{"compound": "CrPt₄", "space_group": "P-1", "system": "-2.4% biaxial strain in the (100) plane", "method": "r²SCAN", "net magnetic moment [μB/atom]": 0.00}
{"compound": "Sr₂CrOsO₆", "space_group": "R-3", "method": "r²SCAN", "volume [Å³/atom]": 11.9}